Calculated properties

| formula | space group | theory | result |
|---|---|---|---|
| TaNb2Mn | Immm | MACE-MPA-0 (machine-learned potential) | unit cell volume 130.3 Å³; number of formula units Z 2 |
| ZnBeS2 | Pca21 | DFT-r2SCAN | unit cell volume (Z = 8) 537.9 Å³ |
| Sn2Sb2Se5 | Cm | PET-OMat-S (machine-learned potential) | unit cell volume 528.3 Å³; number of formula units Z 2 |
| Nb8Al | C2/m | DFT-r2SCAN | unit cell volume (Z = 2) 319.9 Å³ |
| C18H22P2O4 | P-1 | r2SCAN+D3(BJ) | unit cell volume (Z = 1) 447.9 Å³; volume per atom 9.737 Å³ |
| HgSnAs2 | I-42d | r2SCAN+rVV10 | unit cell volume 449.6 Å³; number of formula units Z 4; volume per atom 28.10 Å³ |
| PuNi3-type YIr3 | - | DFT-r2SCAN | unit cell volume (hexagonal axes, Z = 9) 631.4 Å³ |
| Cr2Ta2S7 | P3 | DFT-r2SCAN | unit cell volume 418.0 Å³; number of formula units Z 2 |